Simulation summary

rVV10 predicts that Mo2NbVSe8 [Pmm2] has a volume of the unit cell (12 atoms) of 258.6 Å³. r2SCAN+D3(BJ) predicts that NbS [P-6m2] has a volume of the unit cell of 30.77 Å³, a number of atoms in the cell of 2 and a volume per atom of 15.38 Å³. PET-OMAD-S (machine-learned potential) predicts that Cu2GaAlO4 [Pmma] has a volume of the unit cell of 166.8 Å³, a number of formula units Z of 2 and a volume per atom of 10.42 Å³. SevenNet-l3i5 (machine-learned potential) predicts that VTiCN [R3m] has a volume of the unit cell (hexagonal axes) of 112.5 Å³ and a number of atoms in the cell of 12. r2SCAN+rVV10 gives ZrSeS2 [P2_1/m] a volume of the unit cell of 178.2 Å³, a number of atoms in the cell of 8 and a volume per atom of 22.28 Å³. B3LYP gives ordered In0.4Ga0.4Al0.2As0.4Sb0.6 [Cm] a volume of the unit cell of 599.7 Å³ and a number of atoms in the cell of 20. r²SCAN predicts that YNb2Al4 [I4/mmm] has a volume of the unit cell of 259.4 Å³ and a number of atoms in the cell of 14. r²SCAN predicts that NpCoGa7 [P4mm] has a volume of the unit cell (Z = 1) of 162.6 Å³ and a volume per atom of 18.07 Å³. r2SCAN+rVV10 predicts that SrSnSb2 [P2_12_12_1] has a volume of the unit cell (Z = 4) of 540.5 Å³ and a volume per atom of 33.78 Å³. rev-vdW-DF2 gives ZrMoSe4 [P-6m2] a volume of the unit cell of 136.5 Å³ and a number of formula units Z of 1. rVV10 predicts that NaNbOCl4 [C2] has a volume of the unit cell of 321.2 Å³ and a number of atoms in the cell of 14. r²SCAN predicts that B2 CaO has a volume of the unit cell (2 atoms) of 24.46 Å³. r²SCAN predicts that HfNbSn [I4/mmm] has a volume of the unit cell (12 atoms) of 250.6 Å³. r²SCAN gives La4PbBi [I4mm] a volume of the unit cell of 418.3 Å³ and a number of formula units Z of 2. r²SCAN gives In2PSb [P3m1] a volume of the unit cell of 121.2 Å³ and a number of formula units Z of 1. r2SCAN+rVV10 predicts that Ca2HgN2 [I4/mmm] has a volume of the unit cell (Z = 2) of 168.8 Å³. PBE predicts that Na7AgB4O10 [P1] has a volume of the unit cell of 264.3 Å³ and a number of formula units Z of 1. AM05 predicts that La3FeBi [R3m] has a volume of the unit cell (hexagonal axes, 15 atoms) of 421.4 Å³. MACE-MPA-0 (machine-learned potential) gives TiRuNi3Al3 [Amm2] a volume of the unit cell of 205.7 Å³, a number of formula units Z of 2 and a volume per atom of 12.85 Å³. r2SCAN+rVV10 gives CaLa2Bi2 [P4/mbm] a volume of the unit cell of 337.7 Å³ and a number of formula units Z of 2. r²SCAN gives NaEuGdH6 [P3] a volume of the unit cell of 110.2 Å³ and a number of atoms in the cell of 9. r²SCAN gives Pa2N3H [C2/m] a volume of the unit cell of 316.6 Å³ and a number of formula units Z of 4. MACE-MPA-0 (machine-learned potential) gives SmRh2Si2 [Fmmm] a volume of the unit cell (20 atoms) of 339.0 Å³. optB88-vdW predicts that TaPSe [Immm] has a volume of the unit cell (12 atoms) of 215.1 Å³ and a volume per atom of 17.93 Å³. r2SCAN+rVV10 predicts that Na2Ag2HgCl6 [C2/m] has a volume of the unit cell (Z = 2) of 503.4 Å³. PET-OMat-S (machine-learned potential) predicts that VAu4 [C2/m] has a volume of the unit cell (Z = 2) of 171.3 Å³. PBEsol gives Sn2Ge9Si5 [R3m] a volume of the unit cell (hexagonal axes) of 1112 Å³ and a number of atoms in the cell of 48. PBEsol gives Cd3Sn3S2Se4 [P-3m1] a volume of the unit cell (Z = 1) of 279.6 Å³ and a volume per atom of 23.30 Å³. PBE gives K4ClBr3 [Cmmm] a volume of the unit cell of 506.6 Å³, a number of formula units Z of 2 and a volume per atom of 31.66 Å³. SevenNet-0+D3(BJ) (machine-learned potential) gives ordered GaP0.2As0.8 [R3m] a volume of the unit cell (hexagonal axes, 30 atoms) of 668.9 Å³ and a volume per atom of 22.30 Å³. r2SCAN+U gives Ca3Fe2O5 [P1] a volume of the unit cell of 246.8 Å³ and a number of atoms in the cell of 20. r²SCAN predicts that La4AsTe3 [Cmmm] has a volume of the unit cell of 530.0 Å³ and a number of formula units Z of 2.